Simulation summary

Cu4MnTe4 (space group I-42m), Fe substituting for Mn, 1 in 4 by PBEsol+DMFT => largest lasting moment of a d shell in the paramagnet 3.860 μB, largest instantaneous moment of a d shell 3.964 μB
cubic Mn<sub>4</sub>MoTa (space group F-43m) by r²SCAN => quadrupole coupling size (Mo) 1.79 MHz, highest NQR line (Mo) 0.537 MHz, field gradient Vzz (Mn) 1.23 ×10²¹ V/m², field gradient's asymmetry (Mn) 0.38, quadrupole coupling size (Mn) 9.80 MHz, highest NQR line (Mn) 2.86 MHz